DFT results

Task: estimate the PBEsol result for trigonal YZrNbN3 (space group No. 156).
Answer: unit cell volume (Z = 1) 71.76 Å³